ZnIn₂Se₃S (space group #1) by r²SCAN with spin–orbit coupling → σ/τ in the direction of maximum conductivity at zero doping and T = 900 K 0.00047 ×10¹⁸ per Ω m s, undoped σ/τ along the second-best conducting axis at 900 K 0.00043 ×10¹⁸ per Ω m s, smallest eigenvalue of the σ/τ tensor at zero doping and 900 K 0.00033 ×10¹⁸ per Ω m s
BaAg₂GeTe₃S (space group #1) by HSE06 with spin–orbit coupling → σ/τ in the direction of maximum conductivity at zero doping and T = 300 K 4.8e-06 ×10¹⁸ per Ω m s, σ/τ in the direction of maximum conductivity at zero doping and T = 600 K 0.0069 ×10¹⁸ per Ω m s, σ/τ in the direction of maximum conductivity at zero doping and T = 900 K 0.098 ×10¹⁸ per Ω m s, undoped σ/τ along the second-best conducting axis at 300 K 3.5e-06 ×10¹⁸ per Ω m s, undoped σ/τ along the second-best conducting axis at 600 K 0.0052 ×10¹⁸ per Ω m s, undoped σ/τ along the second-best conducting axis at 900 K 0.075 ×10¹⁸ per Ω m s
In6Se7 (space group P21/m) by HSE06 with spin–orbit coupling → σ/τ in the direction of maximum conductivity at zero doping and T = 300 K 0.0028 ×10¹⁸ per Ω m s, σ/τ in the direction of maximum conductivity at zero doping and T = 600 K 0.15 ×10¹⁸ per Ω m s, σ/τ in the direction of maximum conductivity at zero doping and T = 900 K 0.76 ×10¹⁸ per Ω m s, undoped σ/τ along the second-best conducting axis at 300 K 0.0027 ×10¹⁸ per Ω m s, undoped σ/τ along the second-best conducting axis at 600 K 0.14 ×10¹⁸ per Ω m s, undoped σ/τ along the second-best conducting axis at 900 K 0.70 ×10¹⁸ per Ω m s
LaAuO (space group #129) by HSE06 with spin–orbit coupling → intrinsic electrical conductivity in the a direction divided by the relaxation time at 300 K 0.0093 ×10¹⁸ per Ω m s, intrinsic electrical conductivity in the a direction divided by the relaxation time at 600 K 0.63 ×10¹⁸ per Ω m s, intrinsic electrical conductivity in the a direction divided by the relaxation time at 900 K 3.3 ×10¹⁸ per Ω m s, c-axis electrical conductivity per relaxation time σ/τ of the undoped material at 300 K 0.0074 ×10¹⁸ per Ω m s, c-axis electrical conductivity per relaxation time σ/τ of the undoped material at 600 K 0.37 ×10¹⁸ per Ω m s, c-axis electrical conductivity per relaxation time σ/τ of the undoped material at 900 K 1.4 ×10¹⁸ per Ω m s